Calculated properties

When cristobalite-type boron orthophosphate is calculated with DFT-PBEsol (remark: doubtful), the CTE ∥ c at 300 K is -2.405 ppm/K. In experiments on BPO4 (I-4), the linear thermal expansion coefficient is 2.1 10⁻⁶/K (low-cristobalite type, along c, 298 to 1173 K, powder XRD).